DFT results

With r²SCAN, we obtain for iridium-193 Mössbauer spectra of SrIrAuGa2 in No. 129 an Ir Mössbauer shift δ (w.r.t. Ir metal) of 0.83 mm/s.

With r²SCAN, we obtain for iridium-193 Mössbauer spectra of hollandite KIr4O8 in No. 87 an Ir Mössbauer shift δ (w.r.t. Ir metal) of -1.16 mm/s.